compound  theory  remark  thermopower at 300 K [μV/K]
a-Ca0.7Zr0.2Mg0.1  r²SCAN  a learned potential made the glass; the alloy has partly unmixed; not converged  3.9
a-Zr72Ni22Mo6  r²SCAN  a learned potential made the glass; not converged  1.5
a-Zr67W28Ir5  r²SCAN  a learned potential made the glass; some cells are partly ordered; not converged  2.7